We ran DFT (r2SCAN) on NiPtZn2 intermetallic (Pmmn, orthorhombic) and found that its mean Bader basin volume (Ni) is 11.8 Å³, its mean Bader basin volume (Pt) is 19.0 Å³ and its mean Bader basin volume (Zn) is 10.6 Å³.

We ran DFT (r2SCAN) on Ta2VPt intermetallic (P42/mmc, tetragonal) and found that its mean Bader basin volume (Ta) is 15.2 Å³, its mean Bader basin volume (V) is 11.9 Å³ and its mean Bader basin volume (Pt) is 23.2 Å³.

We ran DFT (r2SCAN) on Yb2Sn (P63/mmc) and found that its mean Bader basin volume (Yb) is 20.0 Å³ and its mean Bader basin volume (Sn) is 43.9 Å³.

When SrMg2Au2Ge2 (R-3m) is calculated with DFT (r2SCAN), the mean Bader basin volume (Sr) is 20.2 Å³, the mean Bader basin volume (Mg) is 6.5 Å³, the mean Bader basin volume (Au) is 33.8 Å³ and the mean Bader basin volume (Ge) is 26.1 Å³.

When MgRhAgIn intermetallic (F-43m, cubic) is calculated with DFT (r2SCAN), the mean Bader basin volume (Mg) is 5.7 Å³, the mean Bader basin volume (Rh) is 23.7 Å³, the mean Bader basin volume (Ag) is 20.6 Å³ and the mean Bader basin volume (In) is 17.9 Å³.

We ran DFT (r2SCAN) on Sr3Ag4Sn4 intermetallic (Immm, orthorhombic) and found that its mean Bader basin volume (Sr) is 20.9 Å³, its mean Bader basin volume (Ag) is 27.9 Å³ and its mean Bader basin volume (Sn) is 31.9 Å³.

We ran DFT (r2SCAN) on V12WAl3 (Pmmm) and found that its mean Bader basin volume (V) is 12.8 Å³, its mean Bader basin volume (W) is 22.0 Å³ and its mean Bader basin volume (Al) is 14.8 Å³.

We ran r²SCAN+rVV10 on rubidium yttrium iodide (RbYI4) (C2/c, monoclinic) and found that its mean Bader basin volume (Rb) is 29.7 Å³, its mean Bader basin volume (Y) is 15.9 Å³ and its mean Bader basin volume (I) is 53.8 Å³.

We ran r²SCAN+rVV10 on CaInBi2 intermetallic (P4/mmm, tetragonal) and found that its mean Bader basin volume (Ca) is 15.1 Å³, its mean Bader basin volume (In) is 28.3 Å³ and its mean Bader basin volume (Bi) is 36.0 Å³.

We ran DFT (r2SCAN) on Ti3Rh intermetallic (Immm, orthorhombic) and found that its mean Bader basin volume (Ti) is 12.9 Å³ and its mean Bader basin volume (Rh) is 23.8 Å³.

When Sc3Ni8Pt intermetallic (R3m, rhombohedral) is calculated with DFT (r2SCAN), the mean Bader basin volume (Sc) is 10.2 Å³, the mean Bader basin volume (Ni) is 13.2 Å³ and the mean Bader basin volume (Pt) is 20.1 Å³.

When titania (TiO2) (C2/m, monoclinic) is calculated with DFT (r2SCAN), the mean Bader basin volume (Ti) is 6.9 Å³ and the mean Bader basin volume (O) is 13.0 Å³.

We ran r²SCAN+rVV10 on francium cerium gold selenide (FrCeAuSe3) (Cmcm, orthorhombic) and found that its mean Bader basin volume (Fr) is 40.8 Å³, its mean Bader basin volume (Ce) is 19.2 Å³, its mean Bader basin volume (Au) is 24.2 Å³ and its mean Bader basin volume (Se) is 33.2 Å³.

We ran r²SCAN+U on copper nickel manganese oxide (CuNiMnO4) (Imma, orthorhombic) and found that its mean Bader basin volume (Cu) is 11.1 Å³, its mean Bader basin volume (Ni) is 8.5 Å³, its mean Bader basin volume (Mn) is 6.6 Å³ and its mean Bader basin volume (O) is 11.2 Å³.

When Hf2ON2 (P2/c, monoclinic) is calculated with DFT (r2SCAN), the mean Bader basin volume (Hf) is 10.6 Å³, the mean Bader basin volume (O) is 12.6 Å³ and the mean Bader basin volume (N) is 14.3 Å³.

When YZrGa (I4/mmm) is calculated with DFT (r2SCAN), the mean Bader basin volume (Y) is 18.3 Å³, the mean Bader basin volume (Zr) is 20.5 Å³ and the mean Bader basin volume (Ga) is 32.5 Å³.

When Hf2CoIr intermetallic (Fm-3m, cubic) is calculated with DFT (r2SCAN), the mean Bader basin volume (Hf) is 13.1 Å³, the mean Bader basin volume (Co) is 15.7 Å³ and the mean Bader basin volume (Ir) is 25.4 Å³.

When Nb4W3Cr intermetallic (P4/mmm, tetragonal) is calculated with DFT (r2SCAN), the mean Bader basin volume (Nb) is 14.7 Å³, the mean Bader basin volume (W) is 19.2 Å³ and the mean Bader basin volume (Cr) is 14.4 Å³.

We ran DFT (r2SCAN) on ZnGa8Al5 intermetallic (I-4, tetragonal) and found that its mean Bader basin volume (Zn) is 17.9 Å³, its mean Bader basin volume (Ga) is 21.2 Å³ and its mean Bader basin volume (Al) is 13.4 Å³.

We ran r²SCAN+rVV10 on rubidium strontium tin bromide (Rb2SrSnBr6) (P21/c, monoclinic) and found that its mean Bader basin volume (Rb) is 29.2 Å³, its mean Bader basin volume (Sr) is 19.3 Å³, its mean Bader basin volume (Sn) is 23.2 Å³ and its mean Bader basin volume (Br) is 43.7 Å³.

When barium gallium bismuth oxide (Ba2GaBiO) (P21/m, monoclinic) is calculated with r²SCAN+rVV10, the mean Bader basin volume (Ba) is 29.8 Å³, the mean Bader basin volume (Ga) is 27.3 Å³, the mean Bader basin volume (Bi) is 49.4 Å³ and the mean Bader basin volume (O) is 17.7 Å³.

We ran DFT (r2SCAN) on Sr2Mg17 (R-3m) and found that its mean Bader basin volume (Sr) is 23.8 Å³ and its mean Bader basin volume (Mg) is 20.9 Å³.

When MgZr intermetallic (P4/nmm, tetragonal) is calculated with DFT (r2SCAN), the mean Bader basin volume (Mg) is 18.6 Å³ and the mean Bader basin volume (Zr) is 27.2 Å³.

We ran r²SCAN+U on Ba2MnB6O12 (R-3) and found that its mean Bader basin volume (Ba) is 23.8 Å³, its mean Bader basin volume (Mn) is 10.2 Å³, its mean Bader basin volume (B) is 1.6 Å³ and its mean Bader basin volume (O) is 15.0 Å³.